Within GGA-PBEsol, orthorhombic Se1 Sr3 Te2 (Immm, orthorhombic) is found to have a volume of the conventional unit cell of 407.6 Å³, a number of formula units Z of 2 and a volume per atom of 33.96 Å³. orthorhombic N4 Sc1 Ti3 (Cmmm, orthorhombic) was studied in r²SCAN, where its volume of the conventional unit cell (Z = 2) equals 158.0 Å³. rhombohedral C3 Si2 Zr5 (R-3m, rhombohedral) was studied in HSE, where its unit cell volume (hexagonal axes, 30 atoms) equals 462.2 Å³ and its volume per atom equals 15.41 Å³. tetragonal Al1 Ge1 Re1 (P4/mmm, tetragonal) was studied in r²SCAN, where its unit cell volume (6 atoms) equals 85.50 Å³ and its volume per atom equals 14.25 Å³. Within r²SCAN, YAlO3 (R-3c) is found to have a unit-cell volume (hexagonal axes) of 302.8 Å³ and a number of formula units Z of 6. orthorhombic Ba2 Cs2 Nb2 O10 Ti1 (Amm2, orthorhombic) was studied in r²SCAN, where its unit cell volume (68 atoms) equals 1065 Å³. Within HSE, tetragonal F1 Gd2 H1 O4 Te1 Y2 (I-4m2, tetragonal) is found to have a conventional cell volume (22 atoms) of 356.4 Å³. Within HSE06+D3, vacancy-ordered layered perovskite Cs<sub>3</sub>Bi<sub>2</sub>Br<sub>9</sub> is found to have a unit-cell volume (Z = 1) of 520.4 Å³ and a volume per atom of 37.17 Å³. trigonal Ag1 Bi2 In2 La1 (P-3m1, trigonal) was studied in vdW-DF-C09, where its unit cell volume equals 161.9 Å³ and its number of atoms in the cell equals 6. trigonal ordered Mg<sub>0.5</sub>Zn<sub>0.5</sub>Te (P3m1, trigonal) was studied in GGA-PBEsol, where its cell volume V equals 122.5 Å³ and its number of atoms in the cell equals 4. monoclinic Ca1 Cu1 Mn1 Te3 (P2<sub>1</sub>/m, monoclinic) was studied in r2SCAN+rVV10, where its unit-cell volume (12 atoms) equals 305.4 Å³. Within PET-OMat-S (machine-learned potential), rhombohedral Hf1 S8 Sn3 (R-3m, rhombohedral) is found to have a volume of the conventional unit cell (hexagonal axes) of 870.1 Å³ and a number of atoms in the cell of 36. Within GGA-PBEsol, tetragonal In2 Ir1 Rh1 (P4/mmm, tetragonal) is found to have a volume of the unit cell of 65.56 Å³, a number of formula units Z of 1 and a volume per atom of 16.39 Å³. rhombohedral Hg3 Mg4 Se7 (R3, rhombohedral) was studied in r²SCAN, where its unit cell volume (hexagonal axes, Z = 3) equals 1159 Å³ and its volume per atom equals 27.60 Å³. monoclinic Sn3 Te4 (P2<sub>1</sub>/c, monoclinic) was studied in rVV10, where its conventional cell volume equals 486.4 Å³, its number of atoms in the cell equals 14 and its volume per atom equals 34.74 Å³. Rb2Ba2SbP (P-6m2) was studied in r²SCAN, where its volume of the unit cell equals 221.2 Å³ and its number of atoms in the cell equals 6. orthorhombic Cr1 F7 Tc1 (Cmmm, orthorhombic) was studied in r2SCAN+U, where its unit-cell volume (Z = 4) equals 471.6 Å³. Within EAM (force field), cubic Co1 Fe1 (Pm-3m, cubic) is found to have a volume of the unit cell (2 atoms) of 22.75 Å³ and a volume per atom of 11.37 Å³. Within r²SCAN, tetragonal Al1 Li1 Mn1 Sb2 (P-4m2, tetragonal) is found to have a cell volume (5 atoms) of 130.1 Å³. Within GGA-PBEsol, tetragonal Ag1 Ru1 Sc1 Y1 (P4mm, tetragonal) is found to have a volume of the conventional unit cell (4 atoms) of 77.06 Å³. Within GGA-PBEsol, α-Si3N4 (P31c) is found to have a unit cell volume of 294.9 Å³, a number of formula units Z of 4 and a volume per atom of 10.53 Å³. orthorhombic Mg1 O6 Si2 Zn1 (Pmc2<sub>1</sub>, orthorhombic) was studied in GGA-PBE, where its unit cell volume equals 169.6 Å³ and its number of atoms in the cell equals 20. monoclinic Ba1 Ga2 O8 Si2 (C2/c, monoclinic) was studied in revPBE, where its volume of the conventional unit cell (104 atoms) equals 1627 Å³. monoclinic As8 Fe3 Ni1 (P2/m, monoclinic) was studied in GGA-PBE, where its cell volume V equals 187.2 Å³, its number of atoms in the cell equals 12 and its volume per atom equals 15.60 Å³.